Computed values

Formula  Symmetry  Method  Remark  Result
Fr$_{2}$NaYbAt$_{6}$  Fm-3m  r2SCAN+rVV10  -  states at Fermi level 0.93 per eV per atom; unenhanced Sommerfeld coefficient 22.0 mJ/(mol K²); density 6.59 g/cm³; formation energy with spin-orbit coupling -1.240 eV/atom; states at Fermi level with spin-orbit coupling 1.09 per eV per atom
amorphous Ni54Ti27Hf19  -  r2SCAN  a learned potential made the glass  states at Fermi level 0.80 per eV per atom; bare Sommerfeld coefficient 2.3 ×10⁻⁴ k_B/K per atom
amorphous W55Mo40N5  -  r2SCAN  a learned potential made the glass; some cells are partly ordered  states at Fermi level 0.69 per eV per atom; bare Sommerfeld coefficient 1.9 ×10⁻⁴ k_B/K per atom
amorphous Ni67Ir22Ta11  -  r2SCAN  a learned potential made the glass; some cells are partly ordered  states at Fermi level 1.2 per eV per atom; bare Sommerfeld coefficient 3.5 ×10⁻⁴ k_B/K per atom
Zr$_{0.8}$B$_{0.2}$ metallic glass  -  r2SCAN  a learned potential made the glass  states at Fermi level 0.90 per eV per atom; bare Sommerfeld coefficient 2.5 ×10⁻⁴ k_B/K per atom
Mo$_{9}$Nb$_{31}$Ni$_{60}$ metallic glass  -  r2SCAN  a learned potential made the glass  states at Fermi level 0.86 per eV per atom; bare Sommerfeld coefficient 2.4 ×10⁻⁴ k_B/K per atom
Cu$_{23}$W$_{77}$ metallic glass  -  r2SCAN  a learned potential made the glass; some cells are partly ordered  states at Fermi level 0.62 per eV per atom; bare Sommerfeld coefficient 1.8 ×10⁻⁴ k_B/K per atom